First-principles data

formula  space group  case  theory  remark  result
rock-salt BaS  Fm-3m  O on S's site  r²SCAN+rVV10 with HSE06 band edges  -  unpaired electron number in the q = +2 state 0.00; unpaired electron number in the q = +1 state 1; unpaired electron number in the q = 0 state 0.00
cadmium iodide  Ibam, #72  Li incorporated on the Cd sublattice  r²SCAN+rVV10, against HSE06's band edges  -  acceptor CTL w.r.t. VBM 1.18 eV; distance of the deepest charge transition level from the closer band edge 1.18 eV
ZrIrAuAl  F-43m  -  PBEsol+SOC  -  D(E) averaged from about 0.2 eV below to about 0.2 eV above E_F 0.591 states/eV per atom
MnFe₆Ga intermetallic  P6̄m2, #187  (101̄1) slab, outermost layer 2 Fe, subsurface 2 Fe and FeGa and, on the other side, outermost layer MnFe, subsurface FeGa  DFT (r2SCAN)  -  mean specific surface energy 2.16 J/m^2; mean direction-averaged surface stress (tensile positive) 0.9 N/m
ordered Ba₂AuAs₀.₅P₀.₅  P2/m, #10  -  r²SCAN with spin–orbit coupling  The undoped crystal's own electrons and holes change the coefficient by 10 μV/K or more up to 10¹⁹ per cm³ at 600 K and up to 10²⁰ at 900 K, and the second set's often at heavier doping and lower temperature too. Those values, of which some even have their sign reversed, hang on the gap, and on giving electrons and holes the same relaxation time. r2SCAN usually makes a gap too narrow. HSE06 gives these bands a gap of 0.93 eV  intrinsic conductivity normalised by the relaxation time τ at 600 K 0.023 ×10¹⁸ per Ω m s; intrinsic conductivity normalised by the relaxation time τ at 900 K 0.38 ×10¹⁸ per Ω m s
bismuth tungstate  Pca2₁, #29  -  DFT (r2SCAN)  -  maximum squared thickness-shear coupling factor 42.9 %; maximum e_31,f 2.44 C m⁻²; maximum thin-film energy harvesting figure of merit 15.0 GPa
Zr₂ZnGa₉ intermetallic  P4/mmm, #123  -  DFT (r2SCAN)  -  E_form -0.24 eV atom⁻¹
V₂Co₃Ni₃ intermetallic  Pmmm, #47  -  DFT (r2SCAN)  -  elastic modulus c11 309 GPa; elastic modulus c12 151 GPa; elastic modulus c13 146 GPa; elastic modulus c22 339 GPa; elastic modulus c23 150 GPa; elastic modulus c33 267 GPa
Zr3Co2CuAl3  P-62m  -  DFT (r2SCAN)  -  total magnetic moment per atom 0.00 μB per atom
vanadium palladium silver sulfide (V₂PdAgS₄)  P3̄m1, #164  -  PET-MAD-S 1.6 (machine-learned potential)  -  second-order elastic constant C44 17.36 GPa; Poisson's ratio from the Hill-averaged bulk and shear moduli 0.318; polycrystalline longitudinal sound velocity 5.293 km/s; polycrystalline shear wave velocity 2.734 km/s; Debye temperature Θ_D from the average sound velocity 357.9 K
Sr3As2  Immm  -  hybrid DFT (HSE06)  -  computed E_g^dir 0.720 eV; hole effective mass m_h* harmonically averaged over directions 0.687 m₀
ordered CdTe₀.₂₅Se₀.₅S₀.₂₅  I4̄2m, #121  Se vacancy, optimal growth conditions for forming the defect  r²SCAN+rVV10 with HSE06 band edges  further charges may be stable  defect formation energy ΔH_D,q (q = +2, E_F = E_V) -0.27 eV; defect formation energy ΔH_D,q (q = +1, E_F = E_V) 1.15 eV; defect formation energy ΔH_D,q (q = 0, E_F = E_V) 1.46 eV